Calculated properties

PET-MAD-S 1.6 (machine-learned potential) run on CdSb2 [P-3m1] finished: cell volume (Z = 1) = 84.11 Å³, volume per atom = 28.04 Å³
r²SCAN run on Sn2Zr [Cmcm, no. 63] finished: cell volume V (12 atoms) = 278.0 Å³
r²SCAN run on O8RuSnSr4 [P4/mmm, no. 123] finished: unit cell volume (14 atoms) = 199.8 Å³
r²SCAN run on MnGa2 [P4/mmm] finished: cell volume (3 atoms) = 48.24 Å³, volume per atom = 16.08 Å³
SevenNet-l3i5 (machine-learned potential) run on CoCu3 [Cmmm, no. 65] finished: unit cell volume (Z = 2) = 92.88 Å³
PET-MAD-S 1.6 (machine-learned potential) run on MgAg3 [I4/mmm] finished: unit cell volume (Z = 2) = 140.6 Å³
HISS run on B20 AlPt [P2_13, no. 198] finished: volume of the conventional unit cell = 114.5 Å³, number of atoms in the cell = 8, volume per atom = 14.32 Å³
PET-MAD-S 1.6 (machine-learned potential) run on Ag2As2BaCa [P-3m1, no. 164] finished: unit cell volume = 149.3 Å³, number of formula units Z = 1, volume per atom = 24.88 Å³
r²SCAN run on C15 Al2Ho finished: volume of the conventional unit cell (24 atoms) = 475.4 Å³
SCAN+rVV10 run on AgNTi3 [P6_3/mmc, no. 194] finished: volume of the unit cell = 140.3 Å³, number of atoms in the cell = 10
r²SCAN+D3 run on Ba6N [Pnma, no. 62] finished: conventional cell volume (Z = 4) = 1444 Å³
PET-MAD-S 1.6 (machine-learned potential) run on AuGaTe2 [I4/mcm, no. 140] (remark: doubtful: it relaxed to a cell whose proportions differ from the given one's by over 8%) finished: volume of the conventional unit cell = 405.9 Å³, number of atoms in the cell = 16
r²SCAN run on K2Sc12Ge3PS11 [C2] finished: volume of the conventional unit cell (58 atoms) = 1238 Å³
AM05 run on Ba2ClO3Sc [P4/nmm, no. 129] finished: unit cell volume (14 atoms) = 258.8 Å³
PET-OMAD-S (machine-learned potential) run on NbSiTa [P3m1, no. 156] finished: unit cell volume (3 atoms) = 51.79 Å³
rSCAN run on CNNb2 [P-3m1, no. 164] finished: unit cell volume = 130.6 Å³, number of atoms in the cell = 12